Crystal	Symmetry	Theory	Result
TiTaRuCo	P4mm	PET-OMat-S (machine-learned potential)	unit cell volume (Z = 1) 58.61 Å³
KCoCl₃	Pm3̄m	r2SCAN+rVV10	unit cell volume 113.0 Å³; number of atoms in the cell 5
AlBP2	P-4m2	DFT-PBE	unit cell volume 64.99 Å³; number of formula units Z 1
cristobalite-type boron phosphate	-	r2SCAN+rVV10	unit cell volume (Z = 2) 123.4 Å³
Hf5BN4	I4/m	DFT-r2SCAN	unit cell volume 240.8 Å³; number of atoms in the cell 20; volume per atom 12.04 Å³
Pt₂CoNi₉	P4/mmm	DFT-PBEsol	unit cell volume (Z = 1) 134.9 Å³
SrNb2WSe6	P-6	r2SCAN+rVV10	unit cell volume 240.4 Å³; number of formula units Z 1
Ba₃ZnRuIrO₉	P3̄m1	r2SCAN+rVV10	unit cell volume (30 atoms) 406.2 Å³; volume per atom 13.54 Å³
Ta4VWMn2	P4/mmm	PET-MAD-S 1.6 (machine-learned potential)	unit cell volume 122.6 Å³; number of atoms in the cell 8; volume per atom 15.32 Å³
KNaTa₂O₆	P4/mmm	SevenNet-l3i5+D3(BJ) (machine-learned potential)	unit cell volume 126.7 Å³; number of formula units Z 1
Hg-1212 (Hg-1212)	-	DFT-r2SCAN	unit cell volume 191.4 Å³; number of formula units Z 1
LaPt3Au2	P6/mmm	DFT-r2SCAN	unit cell volume (6 atoms) 117.3 Å³